First-principles data

formula  space group  theory  remark  E_mix (ref. TaGa and VGa, both Cmcm) [meV/atom]
TaV3Ga4  Cm  r²SCAN  doubtful: the cell and its end members may not have kept one structure  43.45